{"compound": "Cu-Au compound CuAu", "space_group": "Imma", "system": "(1110) slab, slab: large", "method": "RPBE", "DFT-RPBE adsorption energy E_ads of S [eV]": -0.55}